{"formula": "Ho contact on CdTe (110)", "xc": "r²SCAN", "interfacial energy σ [J/m2]": -2.01}
{"formula": "Zn contact on AlN (000-1)", "xc": "r²SCAN", "interfacial energy σ [J/m2]": 1.67}
{"formula": "Er3Si5 contact on Si (111), with P segregation", "xc": "r²SCAN", "interfacial energy σ [J/m2]": 0.18}
{"formula": "YPd3 on CdTe(110)", "xc": "r²SCAN", "interfacial energy σ [J/m2]": 0.39}
{"formula": "Mg5Ga2 contact on AlN (0001)", "xc": "r²SCAN", "interfacial energy σ [J/m2]": 1.46}
{"formula": "Hf5Si3 contact on Si (110), with Cl segregation", "xc": "r²SCAN", "interfacial energy σ [J/m2]": 0.82}
{"formula": "ZrOs2 contact on SiGe (001)", "xc": "r²SCAN", "interfacial energy σ [J/m2]": 0.29}
{"formula": "Mg contact on c-BN (110)", "xc": "r²SCAN", "interfacial energy σ [J/m2]": 3.00}
{"formula": "Tl contact on InGaAs2 (001)", "xc": "r²SCAN", "interfacial energy σ [J/m2]": 0.71}
{"formula": "PdCoO2 contact on ZnO (0001)", "xc": "r²SCAN", "interfacial energy σ [J/m2]": -0.08}
{"formula": "TiN contact on Si (110)", "xc": "r²SCAN", "interfacial energy σ [J/m2]": 1.94}
{"formula": "Ta2AlC on AlP(001)", "xc": "r²SCAN", "interfacial energy σ [J/m2]": 0.62}